First-principles data

orthorhombic Cu$_{2}$BeSiSe$_{4}$ (space group Pmn2$_{1}$, no. 31) by DFT-r2SCAN → cell volume V (Z = 2) 315.2 Å³
monoclinic SiTeS (space group P2$_{1}$/c, no. 14) by DFT-HSE06 → cell volume V 408.5 Å³, number of atoms in the cell 12, volume per atom 34.04 Å³
rhombohedral Na$_{3}$VTe$_{4}$ (space group R3m, no. 160) by sX-LDA → cell volume V (hexagonal axes, 24 atoms) 689.4 Å³
monoclinic AgHg$_{4}$O$_{4}$F (space group C2/c, no. 15) by r2SCAN+rVV10 → cell volume V 626.4 Å³, number of atoms in the cell 40
monoclinic AuSbMo$_{2}$O$_{8}$ (space group P2, no. 3) by DFT-PBEsol → cell volume V (Z = 1) 155.8 Å³
hexagonal La$_{3}$ZnGaS$_{7}$ (space group P6$_{3}$, no. 173) by r2SCAN+rVV10 → cell volume V 551.0 Å³, number of atoms in the cell 24
monoclinic C$_{18}$H$_{16}$S$_{2}$ (space group P2$_{1}$/c, no. 14) by rVV10 → cell volume V 701.2 Å³, number of formula units Z 2
rhombohedral Ir$_{3}$Co$_{4}$ (space group R3m, no. 160) by DFT-r2SCAN (remark: doubtful) → cell volume V (hexagonal axes) 265.1 Å³, number of formula units Z 3
Mg3Hg3Zn2Se8 (space group Cmm2) by PET-OMat-S (machine-learned potential) → cell volume V 878.3 Å³, number of formula units Z 2
cubic VNiSi (space group F$\bar{4}$3m, no. 216) by SevenNet-l3i5 (machine-learned potential) → cell volume V 164.0 Å³, number of atoms in the cell 12
trigonal Y$_{3}$AsBi$_{2}$ (space group P$\bar{3}$m1, no. 164) by r2SCAN+SOC → cell volume V (Z = 1) 173.8 Å³
monoclinic NaNi$_{2}$TeO$_{6}$ (space group C2, no. 5) by r2SCAN+U → cell volume V 259.0 Å³, number of formula units Z 2, volume per atom 12.95 Å³